Computed values

| Formula | Space group | Functional | Remark | Result |
|---|---|---|---|---|
| YMn3O5 | R-3m | r²SCAN | - | conventional cell volume (hexagonal axes) 691.7 Å³; number of formula units Z 6 |
| B2AsSb | P3m1 | SevenNet-0+D3(BJ) (machine-learned potential) | - | conventional cell volume 63.05 Å³; number of atoms in the cell 4 |
| tetragonal C₄MoNbTi₂ | P4mm, #99 | PET-MAD-S 1.6 (machine-learned potential) | - | conventional cell volume (Z = 1) 84.01 Å³; volume per atom 10.50 Å³ |
| rhombohedral NaO₄ScZn₂ | R3m, #160 | HSE06 | - | conventional cell volume (hexagonal axes, Z = 3) 283.7 Å³; volume per atom 11.82 Å³ |
| monoclinic GeI₄Sr | P2₁/m, #11 | r2SCAN+rVV10 | - | conventional cell volume (Z = 2) 482.2 Å³; volume per atom 40.18 Å³ |
| orthorhombic Fe₂O₈WZr | Amm2, #38 | PET-OMat-S (machine-learned potential) | not the ground state | conventional cell volume 334.9 Å³; number of formula units Z 2 |
| Cd3MgS4 | P-4m2 | PBEsol | - | conventional cell volume 193.7 Å³; number of formula units Z 1; volume per atom 24.21 Å³ |
| trigonal Be₂CdTe₄Zn | P3m1, #156 | MACE-MPA-0 (machine-learned potential) | - | conventional cell volume 223.0 Å³; number of formula units Z 1; volume per atom 27.88 Å³ |
| WCrNiIr | Pmmm | r²SCAN | - | conventional cell volume (Z = 1) 52.40 Å³; volume per atom 13.10 Å³ |
| rhombohedral Ni₂PtS₃Te₃ | R3, #146 | r2SCAN+rVV10 | - | conventional cell volume (hexagonal axes) 523.2 Å³; number of atoms in the cell 27; volume per atom 19.38 Å³ |
| rhombohedral AsP | R3m, #160 | r2SCAN+D4 | - | conventional cell volume (hexagonal axes, 6 atoms) 114.1 Å³ |
| NiCu4Au3 | I4/mmm | r²SCAN | - | conventional cell volume 218.4 Å³; number of formula units Z 2 |
| orthorhombic N₈Na₄Si₅ | P2₁2₁2, #18 | r²SCAN | - | conventional cell volume 370.3 Å³; number of formula units Z 2 |
| Cu2GaBTe4 | I-4 | PBEsol | - | conventional cell volume (16 atoms) 381.5 Å³; volume per atom 23.85 Å³ |
| monoclinic NbPdSe₆Ta | Cm, #8 | PBE+D3(BJ) | - | conventional cell volume (18 atoms) 380.9 Å³ |
| rhombohedral Ga₇N₂P₂Sb₃ | R3m, #160 | SevenNet-l3i5 (machine-learned potential) | - | conventional cell volume (hexagonal axes, 42 atoms) 901.8 Å³; volume per atom 21.47 Å³ |
| orthorhombic O₁₈Pb₂SnSr₃Ti₆ | Amm2, #38 | SCAN | - | conventional cell volume (60 atoms) 748.2 Å³ |
| Tm4HfN5 | I4/m | r²SCAN | - | conventional cell volume (20 atoms) 262.6 Å³ |
| trigonal CoMg₂O₃ | P3̄m1, #164 | rigid-ion Morse (force field) | - | conventional cell volume 57.21 Å³; number of atoms in the cell 6 |
| Cd2YBiO4Br2 | Pm | revPBE | - | conventional cell volume (10 atoms) 233.9 Å³ |
| tetragonal Al₂InLiP₄Sr | P4̄2m, #111 | PBEsol | - | conventional cell volume 209.3 Å³; number of atoms in the cell 9; volume per atom 23.25 Å³ |
| Au2Al2Se3S | Pm | rVV10 | - | conventional cell volume 202.9 Å³; number of formula units Z 1 |
| Li5MnO4 | C2/m | PBE | - | conventional cell volume (Z = 2) 198.6 Å³ |
| hexagonal Al₆RhZn₂ | P6̄2m, #189 | r2SCAN+D3(BJ)-ATM | - | conventional cell volume (Z = 1) 135.5 Å³ |
| YRh3Ga2 | Imma | r²SCAN | - | conventional cell volume (Z = 4) 403.0 Å³ |
| rhombohedral BiLi₆NaO₆ | R3̄m, #166 | PBE | - | conventional cell volume (hexagonal axes) 453.9 Å³; number of atoms in the cell 42 |
| monoclinic Bi₄Na₅Se₉ | C2/m, #12 | r2SCAN+rVV10 | - | conventional cell volume (Z = 2) 937.4 Å³ |
| CaCuCrTe3 | P21/m | r2SCAN+rVV10 | - | conventional cell volume 299.9 Å³; number of atoms in the cell 12; volume per atom 24.99 Å³ |
| tetragonal Hg₂Pb₂SeTe₃ | P4̄m2, #115 | PET-OMAD-S (machine-learned potential) | - | conventional cell volume (8 atoms) 306.0 Å³ |
| monoclinic FeHfS₅Zr | C2/m, #12 | r2SCAN+rVV10 | - | conventional cell volume (32 atoms) 654.4 Å³ |
| rock-salt TaC | Fm-3m | r²SCAN | - | conventional cell volume (8 atoms) 88.83 Å³ |
| tetragonal LiRh₂Zr | P4/mmm, #123 | rev-vdW-DF2 | - | conventional cell volume (4 atoms) 60.78 Å³ |